DFT results

Within HSE06 hybrid DFT, tetragonal Ta2W2Cu (I4/mmm) is found to have a unit cell volume (10 atoms) of 159.9 Å³.
cubic CoSeS (P213) was studied in r2SCAN meta-GGA, where its cell volume equals 186.0 Å³ and its number of atoms in the cell equals 12.
Within r2SCAN+rVV10, triclinic C15H18N4O2 (P-1) is found to have a volume of the conventional unit cell (Z = 2) of 680.2 Å³.
Within r2SCAN meta-GGA, orthorhombic NiSn4 (Ccce) is found to have a conventional cell volume of 453.4 Å³ and a number of atoms in the cell of 20.
Within DFT (PBEsol), MgHg2S3 (Cmc21) is found to have a unit cell volume (24 atoms) of 585.6 Å³.
monoclinic CuCdS2 (C2/m) was studied in DFT (PBEsol), where its unit cell volume equals 148.1 Å³ and its number of atoms in the cell equals 8.
Within SevenNet-l3i5 (machine-learned potential), orthorhombic Al2SnO5 (Pnma) is found to have a cell volume (32 atoms) of 387.5 Å³.
Within BEEF-vdW, tetragonal Ru2NiAl2 (I4mm) is found to have a cell volume V of 131.9 Å³, a number of formula units Z of 2 and a volume per atom of 13.19 Å³.